DFT results

formula & space group & theory & remark & result \\
\hline
MnFeAs & P-62m & DFT (PBEsol) & other calculations of this phase find no net moment & magnetic moment 4.19 μB/formula unit \\
Sc3Fe2Ru6Ni & R-3m, no. 166 & DFT (PBEsol) & doubtful; another spin order may be lower & magnetic moment 3.66 μB per formula unit \\
Ni2MnTi3(PO4)6 & R3 & r²SCAN+U & - & total magnetic moment 0.00 μB/formula unit \\
LaMn3Rh4O12 & Im-3, no. 204 & DFT (PBE) & - & total spin moment 0.00 μB per formula unit \\
ZrBeB & Imma, no. 74 & r²SCAN+rVV10 & - & net moment per formula unit 0.00 μB \\
Ag2ZrO4 & I4_1/a, no. 88 & r2SCAN meta-GGA & - & M_tot 0.00 μB per formula unit \\
CsCd2Sb2 & I4/mmm, no. 139 & r²SCAN+rVV10 & - & net magnetisation per formula unit 0.00 μB \\
Hg3Al2Se6 & R3 & r2SCAN meta-GGA & - & net moment 0.00 μB/formula unit \\
potassium metaphosphate & P2_1/c, no. 14 & r2SCAN meta-GGA & - & total spin moment per formula unit 0.00 μB \\
BeV2O6 & I-42d, no. 122 & r²SCAN+rVV10 & - & total magnetic moment 0.00 μB per formula unit \\
RuNi5Cu2 & Immm, no. 71 & DFT-LDA & - & magnetic moment per formula unit 0.21 μB \\
VWO5 & Pmn2_1, no. 31 & r2SCAN meta-GGA & - & magnetic moment per formula unit 1.00 μB \\
β-thorium diarsenide & - & DFT-LDA & - & magnetic moment 0.00 μB/formula unit \\
MnPd3Ni12 & P4/mmm, no. 123 & HISS & doubtful: the run may have ended in a false, metastable or unconverged electronic or spin state; another spin order may be lower & total magnetic moment per formula unit 14.57 μB \\
LiAl4O5(OH)3 & Pm, no. 6 & r2SCAN meta-GGA & - & total spin moment per formula unit 0.00 μB \\
Fe4B6O13 & I-42m, no. 121 & r²SCAN+U & - & magnetic moment 0.00 μB/formula unit \\
tetramanganese nitride & Pm-3m, no. 221 & PW91 & doubtful & magnetic moment per formula unit 1.47 μB \\
Eu4MgC3P2 & I-4m2, no. 119 & r2SCAN meta-GGA & the magnetic order is undecided & total spin moment per formula unit 28.0 μB \\
forsterite (dimagnesium silicate) & - & r2SCAN meta-GGA & - & total spin moment per formula unit 0.00 μB \\
BaEr2CuO5 & Pnma & revPBE+D3 & in its own antiferromagnetic order; 4f moments left out & magnetic moment per formula unit 0.00 μB \\
MnFeNi2 & P4/mmm, no. 123 & DFT-LDA & - & magnetic moment 7.29 μB/formula unit \\
Li2Rh & P6_3/mmc, no. 194 & r2SCAN meta-GGA & the magnetic order is undecided & magnetic moment per formula unit 0.00 μB \\
NaLuO2 & R-3m, no. 166 & r²SCANh & - & net moment per formula unit 0.00 μB \\
Hg3TiO2F6 & R-3m & HSE06+D3 & - & total magnetic moment 0.00 μB/formula unit \\
Cr2IrB2 & Pnnm & DFT (PBE) & - & net magnetic moment 0.00 μB per formula unit \\
MgV2O4 & R3m, no. 160 & r2SCAN meta-GGA & not the ground state & net moment per formula unit 4.00 μB \\
Na4Mo3S8 & R3m, no. 160 & DFT-LDA & - & total spin moment 0.00 μB per formula unit \\
LiNbO3-type ZnSnO3 & R3c & r2SCAN meta-GGA & - & total spin moment per formula unit 0.00 μB \\
Ba2SrBr6 & P-3 & r²SCAN+rVV10 & - & net magnetisation per formula unit 0.00 μB \\
VFe2B2 & Amm2, no. 38 & r2SCAN meta-GGA & the magnetic order is undecided & total spin moment 0.00 μB per formula unit \\
irarsite (IrAsS) & P2_13, no. 198 & DFT (PBE) & - & M_tot 0.00 μB per formula unit \\
Ca2CoTeO6 & P2_1/c, no. 14 & HSE06 hybrid DFT & other calculations of this phase find no net moment & total magnetic moment 3.0 μB per formula unit \\